CaSiZn [No. 194], valence-band holes by HSE06 + spin-orbit coupling → thermoelectric power (TEP) at 900 K with doping of 1e+18 per cubic centimetre -18 μV/K, thermoelectric power (TEP) at 900 K with doping of 1e+19 per cubic centimetre -16 μV/K, thermoelectric power (TEP) at 900 K with doping of 1e+21 per cubic centimetre 40 μV/K
tetragonal scheelite BiO$_{4}$V, Va$_\text{Bi}$ by r2SCAN with HSE06 band edges → no-phonon line energy for electron trapping by the defect in charge state +3 2.95 eV, classical electron capture barrier ΔE$_{b}$ (initial charge +3) 0.02 eV
La6IrPt2Br3 [C2/m] by r2SCAN+rVV10 → ΔH$_{f}$ -1.45 eV/atom
C3H5Br5NNb [Pna21] by rVV10 → shear modulus (VRH average) 5.40 GPa, aggregate Young's modulus Y (VRH) 14.04 GPa, ν$_{H}$ 0.300